Calculated properties

rev-vdW-DF2 predicts that GeBi2Te4 (R3m) has a unit cell volume (hexagonal axes) of 684.0 Å³ and a number of formula units Z of 3.

GGA-PBE predicts that Zr3Ti2O10 (I4/mmm) has a unit cell volume of 315.2 Å³ and a number of formula units Z of 2.

r²SCAN predicts that Sc<sub>2</sub>Ga<sub>5</sub>AlO<sub>12</sub> (P2<sub>1</sub>) has a unit cell volume of 426.0 Å³ and a number of formula units Z of 2.

GGA-PBEsol predicts that HgMg<sub>4</sub>Se<sub>2</sub>Te<sub>3</sub> (R3m) has a conventional cell volume (hexagonal axes) of 921.7 Å³, a number of atoms in the cell of 30 and a volume per atom of 30.72 Å³.